{"formula": "Ge2H6Zn", "sg": "P21/c, no. 14", "xc": "r2SCAN+D3(BJ)", "unit-cell volume (18 atoms) [Å³]": 238.3}
{"formula": "MgCdO2", "sg": "R3m", "xc": "r2SCAN+D3(BJ)", "cell volume V (hexagonal axes, 12 atoms) [Å³]": 165.5}
{"formula": "Zr4Mn7Be", "sg": "P-3m1, no. 164", "xc": "DFT (r2SCAN)", "volume of the conventional unit cell (Z = 1) [Å³]": 193.9}
{"formula": "MoAl5", "sg": "R-3c, no. 167", "xc": "PET-MAD-S 1.6 (machine-learned potential)", "conventional cell volume (hexagonal axes, 36 atoms) [Å³]": 543.0, "volume per atom [Å³]": 15.08}
{"formula": "GeSi4", "sg": "R3m, no. 160", "xc": "Tersoff (force field)", "unit cell volume (hexagonal axes) [Å³]": 615.5, "number of formula units Z": 6}
{"formula": "L12 PdPt3", "xc": "EAM (force field)", "conventional cell volume (4 atoms) [Å³]": 59.63}
{"formula": "WMoSe2Te2", "sg": "P3m1, no. 156", "xc": "MACE-MPA-0+D3(BJ) (machine-learned potential)", "cell volume V [Å³]": 134.1, "number of formula units Z": 1}
{"formula": "CaZr3Co2Si4", "sg": "Cm, no. 8", "xc": "DFT (r2SCAN)", "unit cell volume [Å³]": 333.0, "number of formula units Z": 2}
{"formula": "GeSi5", "sg": "Imm2, no. 44", "xc": "DFT (PBE)", "cell volume V [Å³]": 251.1, "number of formula units Z": 2}
{"formula": "ZnCl2", "sg": "Pnnm, no. 58", "xc": "DFT-LDA", "unit cell volume [Å³]": 114.8, "number of formula units Z": 2}
{"formula": "Ca3Al8RhO16", "sg": "Cm, no. 8", "xc": "PBE0", "unit cell volume (Z = 2) [Å³]": 572.3}
{"formula": "Mn2Fe2GeN5", "sg": "C2, no. 5", "xc": "DFT (r2SCAN)", "unit cell volume (Z = 2) [Å³]": 224.4, "volume per atom [Å³]": 11.22}
{"formula": "Ti2CoIr2AuAl2", "sg": "P-4m2, no. 115", "xc": "DFT (r2SCAN)", "volume of the conventional unit cell (8 atoms) [Å³]": 115.5}
{"formula": "CaSnN2", "sg": "I-42d", "xc": "r2SCAN+rVV10", "cell volume V [Å³]": 248.5, "number of atoms in the cell": 16, "volume per atom [Å³]": 15.53}
{"formula": "Sr2CaHf3O9", "sg": "P4/mmm", "xc": "SevenNet-l3i5 (machine-learned potential)", "unit-cell volume (Z = 1) [Å³]": 211.1, "volume per atom [Å³]": 14.07}
{"formula": "SnGe2SiO8", "sg": "Imm2, no. 44", "xc": "DFT (PBEsol)", "unit cell volume [Å³]": 233.8, "number of atoms in the cell": 24, "volume per atom [Å³]": 9.742}
{"formula": "KRbCa2As2", "sg": "P4mm, no. 99", "xc": "DFT (r2SCAN)", "volume of the unit cell (6 atoms) [Å³]": 205.9, "volume per atom [Å³]": 34.32}
{"formula": "TiMo3Se2Te6", "sg": "P3m1, no. 156", "xc": "rev-vdW-DF2", "volume of the conventional unit cell (12 atoms) [Å³]": 293.8}
{"formula": "CsHgCl3", "sg": "P4/mbm, no. 127", "xc": "hybrid DFT (HSE06)", "cell volume [Å³]": 328.2, "number of atoms in the cell": 10}
{"formula": "K2AgAlCl6", "sg": "Fm-3m, no. 225", "xc": "DFT (r2SCAN)", "unit cell volume [Å³]": 1007, "number of atoms in the cell": 40}
{"formula": "PtPdGe2", "sg": "Pmc21, no. 26", "xc": "DFT (PBE)", "volume of the conventional unit cell [Å³]": 134.0, "number of formula units Z": 2}
{"formula": "VFe", "sg": "P21/m, no. 11", "xc": "CHGNet 0.3.0 (machine-learned potential)", "remark": "not the ground state", "volume of the conventional unit cell [Å³]": 48.27, "number of atoms in the cell": 4}
{"formula": "CsTaS5", "sg": "P21", "xc": "r2SCAN+rVV10", "unit-cell volume (14 atoms) [Å³]": 414.8}
{"formula": "Sc3AlB", "sg": "Pm-3m", "xc": "DFT (PBEsol)", "volume of the conventional unit cell (Z = 1) [Å³]": 97.50}